Simulation summary

ZrRuCoGa (space group F-43m) by r2SCAN-L -> unit-cell volume 234.1 Å³, number of formula units Z 4, volume per atom 14.63 Å³
lithium niobate (space group P4mm, tetragonal) by AM05 -> cell volume V (Z = 1) 62.90 Å³